DFT results

Task: estimate the PBEsol result for TaKO3 (space group Pm-3m) (under biaxial strain of +1.5% in the (001) plane).
Answer: lowest ω_opt(Γ) (< 0 if imaginary) -136.7 cm⁻¹

Task: estimate the SevenNet-0 (machine-learned potential) result for ZnMg2O3 (space group C2/m) (under biaxial strain of -3% in the (001) plane).
Answer: average volume per atom 9.5 A^3/atom

Task: estimate the r²SCAN+rVV10 result for K6Po2Te (space group P-62m).
Answer: average volume per atom 41.6 A^3/atom

Q: What does PET-OMat-S (machine-learned potential) give for In2BP3 (space group I-4m2)?
A: The lowest ω_opt(Γ) (< 0 if imaginary) is 57.15 cm⁻¹, the lattice thermal conductivity (κ_xx + κ_yy + κ_zz)/3 at 300 K is 9.901 W m⁻¹ K⁻¹, the κ_lat ⊥ c at 300 K is 10.81 W m⁻¹ K⁻¹ and the κ_l,avg (300 K, no isotope scattering) is 9.948 W m⁻¹ K⁻¹.

Q: What does r²SCAN+rVV10 give for Cr5Cu2Se8 (space group P-3m1)?
A: The mass density is 5.85 g/cc, the energy relative to competing phases is 58 meV/atom, the atomization energy per atom is 3.90 eV atom⁻¹ and the density of states at the Fermi level is 0.17 per eV per atom.

Task: estimate the PBE result for layered α-AlLiO2 (under biaxial strain of +1.6% in the (11-20) plane).
Answer: average electron effective mass 0.50 mₑ

Q: What does PBE give for InAuPtSn (space group P3m1)?
A: The density of states N(E) averaged over approximately E_F ± 0.2 eV is 0.458 states/eV per atom and the Fermi-surface average of v_F is 8.349 10⁵ m/s.

Q: What does HSE06 give for TlCs2PI6 (space group Fm-3m)?
A: The calculated band gap is 0.97 eV.